- tetragonal MnV2 (space group I4/mmm), -1% (110) biaxial strain: PBEsol+DMFT electronic heat capacity coefficient 4.047 mJ/(mol K²)
- tetragonal CuLu2O4 (space group I4/mmm): PBEsol+DMFT electronic heat capacity coefficient 3.703 mJ/(mol K²)
- Nb2Co3Zn2 (space group R-3m): PBEsol+DMFT electronic heat capacity coefficient 21.364 mJ/(mol K²)
- infinite-layer CuO2Sr (space group P4/mmm), [110], [001] shear strain component = +4.5%: PBEsol+DMFT electronic heat capacity coefficient 2.752 mJ/(mol K²)
- hexagonal PdPt (space group P6_3/mmc): PBEsol+DMFT electronic heat capacity coefficient 8.596 mJ/(mol K²)
- tetragonal Al4Ir5Nb (space group P4/mmm): PBEsol+DMFT electronic heat capacity coefficient 5.11 mJ/(mol K²)
- orthorhombic Ni2Se2Y7 (space group Imm2): PBEsol+DMFT electronic heat capacity coefficient 20.06 mJ/(mol K²)
- tetragonal AsTi2 (space group I4/mmm): PBEsol+DMFT electronic heat capacity coefficient 6.285 mJ/(mol K²)